PtSnTe<sub>6</sub>V (Cm) by r2SCAN meta-GGA → mean V-site bond distance (CN = 6) 2.771 angstrom
V2S3Se (Pm) by r2SCAN+D3(BJ) → mean V-site bond distance (CN = 6) 2.386 angstrom